Hf5ScRu4Ga2 (I4/mmm, #139) / PBEsol / cell volume per atom: 16.9 Å^3/atom